First-principles data

When hexagonal potassium lithium sulfate is calculated with PET-MAD corrected by r2SCAN, by classical dynamics (remark: an upper limit), the base-10 logarithm of the lithium tracer diffusivity D* (or its upper bound) at 600 K and 2% vacancies on the Li sublattice, by MD using a DFT-corrected machine-learning potential is -7.62 cm²/s and the logarithm of the lithium ion conductivity (or its upper limit) at 600 K with 2% vacancies on the lithium sublattice is -3.15 log₁₀ of S/cm.
We ran PET-MAD corrected by r2SCAN, by classical dynamics on Li$_2$SO$_4$ (lithium sulphate) (Fddd) (element: Li, temperature: 600, vacancies: 2) and found that its base-10 logarithm of the lithium tracer diffusivity D* (or its upper bound) at 600 K and 2% vacancies on the Li sublattice, by MD using a DFT-corrected machine-learning potential is -5.60 cm²/s and its logarithm of the lithium ion conductivity (or its upper limit) at 600 K with 2% vacancies on the lithium sublattice is -0.30 log₁₀ of S/cm.